First-principles data

DFT-LDA predicts that Bi-IV [Cmce] has a cell volume of 488.2 Å³ and a number of atoms in the cell of 16.
rev-vdW-DF2 predicts that Cs3RbBr4 [Im-3m] has a cell volume of 618.0 Å³ and a number of formula units Z of 2.
HSE06 hybrid DFT gives tetragonal CdPdAu₆ [I4/mmm, No. 139] a cell volume of 279.1 Å³ and a number of atoms in the cell of 16.
MS1 gives Ca2Al2SiGeO8F2 [C2] a cell volume of 360.7 Å³ and a number of formula units Z of 2.
r2SCAN meta-GGA gives tetragonal MoGeSi [I4mm, No. 107] a cell volume (Z = 2) of 85.14 Å³.
MACE-MPA-0+D3(BJ) (machine-learned potential) gives Sc2LiAgTe4 [Ima2] a cell volume (32 atoms) of 809.6 Å³.
r2SCAN meta-GGA gives tetragonal MoRu [P4/mmm, No. 123] a cell volume of 29.16 Å³ and a number of formula units Z of 1.
r²SCAN+U predicts that tetragonal FeO (ferrous oxide) [I4/mmm, No. 139] has a cell volume of 41.52 Å³ and a number of formula units Z of 2.
rev-vdW-DF2 predicts that SbAsO3 [Cc] has a cell volume (20 atoms) of 337.4 Å³.
DFT (PBEsol) gives monoclinic K₃Au₃H₄F₂ [Cm, No. 8] a cell volume of 504.0 Å³ and a number of formula units Z of 2.
HISS predicts that CoNi8 [I4/mmm] has a cell volume of 206.6 Å³ and a number of formula units Z of 2.
r²SCAN+U+rVV10 gives triclinic FeTaO₄ (iron(III) tantalate) [P1̄, No. 2] a cell volume of 125.4 Å³ and a number of formula units Z of 2.